Simulation summary

compound  symmetry  theory  result
Cs3K2CuSb2  R-3m  r²SCAN+rVV10  mean Bader effective charge Q_B of Cs 0.66 e; mean Bader effective charge Q_B of K 0.73 e; mean Bader effective charge Q_B of Cu -0.31 e; mean Bader effective charge Q_B of Sb -1.56 e
Ca2Pt2AsP  Pmc21  r2SCAN  mean Bader effective charge Q_B of Ca 1.45 e; mean Bader effective charge Q_B of Pt -0.83 e; mean Bader effective charge Q_B of As -0.79 e; mean Bader effective charge Q_B of P -0.46 e
Ba2PdZn6Al  R-3m, No. 166  r2SCAN  mean Bader effective charge Q_B of Ba 1.21 e; mean Bader effective charge Q_B of Pd -0.97 e; mean Bader effective charge Q_B of Zn -0.31 e; mean Bader effective charge Q_B of Al 0.39 e
MoPd6Ag  P4/mmm, No. 123  r2SCAN  mean Bader effective charge Q_B of Mo 1.12 e; mean Bader effective charge Q_B of Pd -0.20 e; mean Bader effective charge Q_B of Ag 0.09 e